DFT results

Cu5Pd6Mg [Cmmm] by DFT (r2SCAN) → absorption of a small sphere in water (400 to 700 nm) 19 μm²/μm³, absorption of a small sphere in water (700 to 1350 nm) 5.1 μm²/μm³
TiScBa2S6 [R-3m] by DFT (r2SCAN) → absorption of a small sphere in water (400 to 700 nm) 14 μm²/μm³, absorption of a small sphere in water (700 to 1350 nm) 4.9 μm²/μm³
PdRh7 [Fm-3m] by DFT (r2SCAN) → absorption of a small sphere in water (400 to 700 nm) 6.4 μm²/μm³, absorption of a small sphere in water (700 to 1350 nm) 1.4 μm²/μm³
BiSnIn6 [P4/mmm] by DFT (r2SCAN) → absorption of a small sphere in water (400 to 700 nm) 5.6 μm²/μm³, absorption of a small sphere in water (700 to 1350 nm) 1.6 μm²/μm³
Ga4Pd3Y [P4/mmm] by DFT (r2SCAN) → absorption of a small sphere in water (400 to 700 nm) 25 μm²/μm³, absorption of a small sphere in water (700 to 1350 nm) 2.9 μm²/μm³
IrNi2Zr [P4/mmm] by DFT (r2SCAN) → absorption of a small sphere in water (400 to 700 nm) 7.2 μm²/μm³, absorption of a small sphere in water (700 to 1350 nm) 3.1 μm²/μm³
La2Pd2Cu [Immm] by DFT (r2SCAN) → absorption of a small sphere in water (400 to 700 nm) 18 μm²/μm³, absorption of a small sphere in water (700 to 1350 nm) 6.1 μm²/μm³
Fe3Sc2Ge [P6_3/mmc] by DFT (r2SCAN) → absorption of a small sphere in water (400 to 700 nm) 14 μm²/μm³, absorption of a small sphere in water (700 to 1350 nm) 3.7 μm²/μm³